DFT results

germanium-I by DFT (r2SCAN) -> volume of the conventional unit cell (8 atoms) 183.2 Å³, volume per atom 22.89 Å³
CuAg8Ga2 (C2/m) by DFT (r2SCAN) -> volume of the conventional unit cell (22 atoms) 363.7 Å³
PtCuAl3 (P3m1) by PET-OMat-S (machine-learned potential) -> cell volume V 78.72 Å³, number of formula units Z 1, volume per atom 15.74 Å³
HfNb2Mo3 (P4/mmm) by r2SCAN+SOC -> unit cell volume 102.8 Å³, number of atoms in the cell 6, volume per atom 17.14 Å³
RuPS (P21/c) by r2SCAN+rVV10 -> cell volume V (12 atoms) 181.2 Å³
BiSe3 (R3m) by PBE+D3(BJ) -> cell volume (hexagonal axes) 303.1 Å³, number of formula units Z 3, volume per atom 25.26 Å³
Sc4PN3 (Pm-3m) by PET-OMat-S (machine-learned potential) -> cell volume V 107.7 Å³, number of atoms in the cell 8
LiNb13O33 (C2/m) by PET-OMat-S+D3(BJ) (machine-learned potential) -> unit cell volume 1365 Å³, number of atoms in the cell 94, volume per atom 14.52 Å³